First-principles data

Cs-I; PET-OMAD-S (machine-learned potential); unit-cell volume 209.0 Å³; number of atoms in the cell 2
LaNiPdSnSb [P4/nmm]; r2SCAN; unit-cell volume 214.6 Å³; number of formula units Z 2; volume per atom 21.46 Å³
W [Im-3m]; RPBE; unit-cell volume (2 atoms) 32.61 Å³
InGa3Se4 [Pm-3m]; HISS; unit-cell volume 172.2 Å³; number of formula units Z 1
C14H22O2 [P21]; r2SCAN+rVV10; unit-cell volume 569.2 Å³; number of formula units Z 2; volume per atom 7.490 Å³
CdIn<sub>2</sub>SnSb<sub>4</sub> [Cm]; PBEsol; unit-cell volume 552.1 Å³; number of atoms in the cell 16
Mg<sub>2</sub>CuPAs [P3m1]; PBE; unit-cell volume 93.29 Å³; number of atoms in the cell 5; volume per atom 18.66 Å³
Ag2PbPBr [Cmmm]; SCAN; unit-cell volume (10 atoms) 249.4 Å³
W<sub>2</sub>CuAl<sub>5</sub> [P4/mmm]; SevenNet-l3i5 (machine-learned potential); unit-cell volume (8 atoms) 117.9 Å³
PdRu7Ge4 [P-3m1]; PBEsol; unit-cell volume (12 atoms) 164.4 Å³; volume per atom 13.70 Å³
TiIr [Pmma]; rVV10; unit-cell volume (Z = 6) 185.0 Å³; volume per atom 15.42 Å³
RbK3Na2P2 [P3m1]; r2SCAN; unit-cell volume 249.9 Å³; number of atoms in the cell 8
Hg<sub>2</sub>InBi<sub>5</sub> [Cm]; r2SCAN+rVV10; unit-cell volume (Z = 2) 481.3 Å³
Sn [P-4m2]; r2SCAN+rVV10; unit-cell volume (7 atoms) 231.7 Å³
Hf<sub>2</sub>Te<sub>3</sub> [P3m1]; r2SCAN+D4; unit-cell volume (Z = 1) 137.1 Å³
rutile ZnF<sub>2</sub> [P4<sub>2</sub>/mnm]; r2SCAN; unit-cell volume (6 atoms) 69.18 Å³
HfTi3O8 [P2/c]; HSE06; unit-cell volume 255.6 Å³; number of atoms in the cell 24
BaSrPb<sub>2</sub>Sb<sub>2</sub>O [Imm2]; r2SCAN; unit-cell volume 430.7 Å³; number of atoms in the cell 14
alpha-CsHF<sub>2</sub> [I4/mcm]; PET-MAD-S 1.6 (machine-learned potential); unit-cell volume 289.8 Å³; number of formula units Z 4
Pb5C3 [Pmm2]; PBEsol; unit-cell volume 180.1 Å³; number of formula units Z 1
LaCsSe<sub>2</sub> [R-3m]; HSE06; unit-cell volume (hexagonal axes, 12 atoms) 436.4 Å³; volume per atom 36.37 Å³
SrFeN [P4/nmm]; MACE-MPA-0 (machine-learned potential) (remark: doubtful: it relaxed to a cell whose proportions differ from the given one's by over 8%); unit-cell volume 106.0 Å³; number of formula units Z 2
Rb<sub>2</sub>KHg<sub>3</sub>Bi<sub>2</sub> [R-3m]; PBEsol; unit-cell volume (hexagonal axes, 24 atoms) 829.9 Å³
CdZn<sub>2</sub>Se<sub>2</sub>Te [P3m1]; r2SCAN; unit-cell volume 159.8 Å³; number of atoms in the cell 6
Ti(TeO<sub>3</sub>)<sub>2</sub> [P2<sub>1</sub>]; r2SCAN; unit-cell volume (Z = 2) 263.5 Å³; volume per atom 14.64 Å³
LiNi<sub>3</sub>O<sub>4</sub> [Pm-3m]; r2SCAN; unit-cell volume 67.76 Å³; number of formula units Z 1
TiMo2CN2 [P63/mmc]; r2SCAN; unit-cell volume 119.5 Å³; number of atoms in the cell 12; volume per atom 9.960 Å³
PtSe [P4<sub>2</sub>/m]; r2SCAN; unit-cell volume (16 atoms) 317.6 Å³; volume per atom 19.85 Å³
Na<sub>2</sub>SrTa<sub>2</sub>Te<sub>7</sub> [I4/mmm]; PBEsol; unit-cell volume (24 atoms) 819.7 Å³
BaCeAs<sub>2</sub> [R-3m]; r2SCAN+rVV10; unit-cell volume (hexagonal axes, Z = 3) 368.4 Å³
K<sub>2</sub>InGaSn<sub>4</sub> [I-42d]; r2SCAN; unit-cell volume (32 atoms) 981.1 Å³
Cs<sub>2</sub>InCrI<sub>6</sub> [Fm-3m]; HSE06 (remark: not the ground state); unit-cell volume 1767 Å³; number of atoms in the cell 40